DFT results

Within r²SCAN, UN2 (Pnma) is found to have a bulk modulus B of 200 GPa.